Computed values

r²SCAN shifted to the HSE06 gap gives Fe2MgSr4O6S2 [P-4m2, #115] a direct absorption edge (α = 1 μm⁻¹) of 3.77 eV, a calculated onset–gap separation (E_onset − E_gap) of 0.11 eV, a direct absorption edge (α = 10 μm⁻¹) of 3.86 eV, a linear absorption coefficient (direct transitions, 589 nm) of 0.00 per μm and a η_max of an ideal 0.5 μm thick solar cell (direct transitions only) of 0.4 %. r²SCAN+U shifted to the HSE06 gap predicts that Na3VS3O12 [P-1, #2] has a direct absorption edge (α = 1 μm⁻¹) of 3.12 eV, a calculated onset–gap separation (E_onset − E_gap) of 0.16 eV, a direct absorption edge (α = 10 μm⁻¹) of 4.99 eV, a linear absorption coefficient (direct transitions, 589 nm) of 0.00 per μm and a η_max of an ideal 0.5 μm thick solar cell (direct transitions only) of 1.4 %. r²SCAN shifted to the HSE06 gap gives Be2CeLiH8 [P-3, #147] a direct absorption edge (α = 1 μm⁻¹) of 3.39 eV, a calculated onset–gap separation (E_onset − E_gap) of 0.00 eV, a direct absorption edge (α = 10 μm⁻¹) of 5.91 eV, a linear absorption coefficient (direct transitions, 589 nm) of 0.00 per μm and a η_max of an ideal 0.5 μm thick solar cell (direct transitions only) of 0.9 %. r²SCAN+rVV10 shifted to the HSE06 gap predicts that SiOF2 [Pbcm, #57] has a direct absorption edge (α = 1 μm⁻¹) of 9.68 eV, a calculated onset–gap separation (E_onset − E_gap) of 1.11 eV, a direct absorption edge (α = 10 μm⁻¹) of 10.55 eV, a linear absorption coefficient (direct transitions, 589 nm) of 0.00 per μm and a η_max of an ideal 0.5 μm thick solar cell (direct transitions only) of 0.0 %. r²SCAN+rVV10 shifted to the HSE06 gap predicts that Y4CaSrS8 [R3m, #160] has a direct absorption edge (α = 1 μm⁻¹) of 3.79 eV, a calculated onset–gap separation (E_onset − E_gap) of 0.33 eV, a direct absorption edge (α = 10 μm⁻¹) of 4.07 eV, a linear absorption coefficient (direct transitions, 589 nm) of 0.00 per μm and a η_max of an ideal 0.5 μm thick solar cell (direct transitions only) of 0.4 %. r²SCAN shifted to the HSE06 gap + spin-orbit coupling gives Cs2PbC2O6 [R-3m, #166] a direct absorption edge (α = 1 μm⁻¹) of 4.89 eV, a calculated onset–gap separation (E_onset − E_gap) of 0.13 eV, a direct absorption edge (α = 10 μm⁻¹) of 5.27 eV, a linear absorption coefficient (direct transitions, 589 nm) of 0.00 per μm and a η_max of an ideal 0.5 μm thick solar cell (direct transitions only) of 0.0 %. r²SCAN shifted to the HSE06 gap + spin-orbit coupling predicts that BiAgKCl5 [C2/c, #15] has a direct absorption edge (α = 1 μm⁻¹) of 3.01 eV, a calculated onset–gap separation (E_onset − E_gap) of 0.03 eV, a direct absorption edge (α = 10 μm⁻¹) of 3.37 eV, a linear absorption coefficient (direct transitions, 589 nm) of 0.00 per μm and a η_max of an ideal 0.5 μm thick solar cell (direct transitions only) of 4.3 %. r²SCAN+rVV10 shifted to the HSE06 gap predicts that C24H30N4NiO2 [P-1] has a direct absorption edge (α = 1 μm⁻¹) of 3.46 eV, a calculated onset–gap separation (E_onset − E_gap) of 0.01 eV, a direct absorption edge (α = 10 μm⁻¹) of 3.69 eV, a linear absorption coefficient (direct transitions, 589 nm) of 0.00 per μm and a η_max of an ideal 0.5 μm thick solar cell (direct transitions only) of 1.0 %. r²SCAN shifted to the HSE06 gap predicts that InF2 [C2/m, #12] has a direct absorption edge (α = 1 μm⁻¹) of 3.46 eV, a calculated onset–gap separation (E_onset − E_gap) of 0.16 eV, a direct absorption edge (α = 10 μm⁻¹) of 4.04 eV, a linear absorption coefficient (direct transitions, 589 nm) of 0.00 per μm and a η_max of an ideal 0.5 μm thick solar cell (direct transitions only) of 1.3 %. r²SCAN+rVV10 shifted to the HSE06 gap predicts that AgRb2AsS4 [Fddd, #70] has a direct absorption edge (α = 1 μm⁻¹) of 3.03 eV, a calculated onset–gap separation (E_onset − E_gap) of 0.32 eV, a direct absorption edge (α = 10 μm⁻¹) of 4.19 eV, a linear absorption coefficient (direct transitions, 589 nm) of 0.00 per μm and a η_max of an ideal 0.5 μm thick solar cell (direct transitions only) of 3.8 %. r²SCAN shifted to the HSE06 gap gives Lu6Si4O17 [P2/c] a direct absorption edge (α = 1 μm⁻¹) of 6.57 eV, a calculated onset–gap separation (E_onset − E_gap) of 0.32 eV, a direct absorption edge (α = 10 μm⁻¹) of 7.69 eV, a linear absorption coefficient (direct transitions, 589 nm) of 0.00 per μm and a η_max of an ideal 0.5 μm thick solar cell (direct transitions only) of 0.0 %. r²SCAN shifted to the HSE06 gap gives AuAsF6 [C2/c, #15] a direct absorption edge (α = 1 μm⁻¹) of 3.68 eV, a calculated onset–gap separation (E_onset − E_gap) of 0.28 eV, a direct absorption edge (α = 10 μm⁻¹) of 7.53 eV, a linear absorption coefficient (direct transitions, 589 nm) of 0.00 per μm and a η_max of an ideal 0.5 μm thick solar cell (direct transitions only) of 0.6 %.